DFT results

Li3InO3 [P-31c] by r²SCAN → unit cell volume (Z = 4) 280.8 Å³, volume per atom 10.03 Å³
Hf4Ti2C [P-3m1] by r²SCAN → volume of the unit cell 128.2 Å³, number of formula units Z 1
Na2BaSrB2O6 [Cm] by SevenNet-l3i5 (machine-learned potential) → cell volume 322.1 Å³, number of atoms in the cell 24, volume per atom 13.42 Å³
Ti2Mn4Al3 [I4/mmm] by r²SCAN → cell volume V 264.6 Å³, number of formula units Z 2
GaAlAsP [I2_12_12_1] by PET-OMAD-S (machine-learned potential) → conventional cell volume (16 atoms) 344.0 Å³, volume per atom 21.50 Å³
zinc-blende ZnTe by bond-order (force field) → unit-cell volume 219.1 Å³, number of atoms in the cell 8
ErSi2 [P6/mmm] by AM05 → unit-cell volume 53.91 Å³, number of formula units Z 1
Y4Te3Se2S2 [C2] by GGA-PBEsol → cell volume V 610.3 Å³, number of atoms in the cell 22, volume per atom 27.74 Å³
Zn2Hg2Se3Te [P3m1] by SevenNet-l3i5 (machine-learned potential) → cell volume 229.7 Å³, number of formula units Z 1, volume per atom 28.71 Å³
alpha-SrTa2O6 by rev-vdW-DF2 → volume of the conventional unit cell (Z = 4) 477.0 Å³
BaPbCdO2Br2 [Cm] by r²SCAN → volume of the unit cell 347.0 Å³, number of formula units Z 2
ZrNiAl-type LaPdSn by r²SCAN → volume of the unit cell (Z = 3) 216.4 Å³
CrP2O6 [I4/mmm] by r²SCAN+U+rVV10 → unit cell volume 560.9 Å³, number of atoms in the cell 36
hexagonal La2O3 [P-3m1] by GGA-PBEsol → conventional cell volume (5 atoms) 80.44 Å³
Cs2Sc2TeSe3 [P3m1] by r²SCAN+rVV10 → volume of the unit cell (8 atoms) 241.8 Å³, volume per atom 30.22 Å³
CV2 [P-3m1] by GGA-PBEsol → unit-cell volume 31.71 Å³, number of formula units Z 1